With PBEsol, we obtain for W$_2$GaP (P4mm) a c$_{13}$ of 130.1 GPa, a c$_{33}$ of 237.1 GPa, a c$_{44}$ of 173.3 GPa, a ν$_H$ of 0.202, a longitudinal sound velocity v$_l$ (polycrystalline) of 5.337 km/s and an aggregate shear-wave velocity V$_S$ of 3.261 km/s.
Calculations on MgZr$_3$Au$_2$NiAl$_2$ (Amm2) with AM05 yield a formation energy of -0.56 eV atom⁻¹.
With r2SCAN with HSE06 band edges, we obtain for ErSb on 6H-SiC(0001) (remark: this method failed its lab check; 4f levels left out) an electron Schottky barrier of 1.38 eV and a hole Schottky barrier of 1.53 eV.
Calculations on nickel incorporated on the gallium sublattice (Ni$_{\mathrm{Ga}}$) in CaGa$_2$O$_4$ (Pna2$_1$) (position 4a, x/a = 0.15, y/b = 0.24, z/c = 0.35) with r2SCAN with HSE06 band edges (remark: further charges may be stable) yield an emission FWHM at 300 K for hole capture in charge state -1 of 0.67 eV.
Calculations on Sr$_2$PtAs$_2$ (Cmc2$_1$) (temperature: 300) with derived from AMSET without the carriers' screening of phonons (r2SCAN's bands fitted to HSE06's, with spin-orbit coupling), and from the phonons' Boltzmann equation (r2SCAN+rVV10) yield a maximum p-type thermoelectric figure of merit at 600 K (κ$_L$ scaled from 300 K) of 0.23.
With r2SCAN, we obtain for neutral V$_{\mathrm{K}}$ in Cu$_3$KSe$_5$Tm$_2$ (Cmcm) (μ_K at the K-rich limit) a formation energy before geometry optimization of 2.80 eV.
Calculations on AgRhAsO6 (P-31c) with r2SCAN yield a mean atomic volume of 11.2 Å3/atom.
With r2SCAN, we obtain for Ba$_3$BP$_3$O$_{12}$ (Ibca) an electric field gradient V$_{zz}$ at B of 0.36 ×10²¹ V/m², a η of the EFG at B of 0.85, a magnitude of the B quadrupole coupling constant of 0.352 MHz and a highest-frequency B NQR line of 0.196 MHz.
Calculations on C$_{14}$H$_{14}$Br$_2$N$_4$Pb (P2/c) with r2SCAN+rVV10 yield a calculated monolayer band gap of 1.36 eV, a calculated E$_g$,dir (monolayer) of 1.39 eV and a calculated monolayer bandgap with SOC of 1.33 eV.
With r2SCAN, we obtain for MgNb$_5$Rh$_6$ (P2/m) a density of states at the Fermi level of 0.68 per eV per atom.
Experimentally, ZnS (P63mc) has a = 3.814, c = 6.257 Å (wurtzite). Calculations on wurtzite ZnS with PBE0 yield an a-axis lattice constant of 3.831 Å and a lattice parameter c of 6.271 Å.
Calculations on Ti$_6$SnPb (Amm2) with HSE06 yield a mean atomic volume of 17.9 Å3/atom.
With r2SCAN, we obtain for MgHf$_2$S$_4$ (Fd-3m) a minimum ħω_p over polarizations of 3.39 eV, a median-to-maximum ratio of the plasma frequencies along the three principal axes of 1, an integrated solar absorptance A$_{sol}$ of an optically flat surface of 59 %, a visible light transmittance of a film 10 nm thick of 89 %, a plasmonic quality factor −ε$_1$/ε$_2$ at 633 nm of 0.00 and an optical reflectance for 633 nm light of 3 %.
Calculations on PdCrTaO$_6$ (P4$_2$nm) with r2SCAN+U yield a calculated min. direct gap of 0.81 eV and a calculated band gap in the presence of spin-orbit coupling of 0.70 eV.
Calculations on Nb$_2$P$_5$ (Pnma) with r2SCAN yield a bare Drude plasma energy of 2.51 eV, a minimum unscreened ħω_p over polarizations of 2.44 eV, an absorptance averaged over the solar spectrum in the opaque limit of 55 %, a luminous transmittance T$_{lum}$ for a 10 nm thin film of 25 %, a spectral extent of optical hyperbolicity of 0.00 eV and a ⟨ε$_2$^inter⟩ (800–2500 nm) of 15.
With PBEsol, we obtain for FeNiP (P4/nmm) a c$_{44}$ of -16.00 GPa and a max. atomic spin moment m$_s$ of 0.920 μB.